Computed values

Task: estimate the SCAN+rVV10 result for CsTlTcFCl5 [P4_2mc] (remark: doubtful: it includes the strain energy of another functional's geometry).
Answer: formation energy from the elements -1.46 eV/atom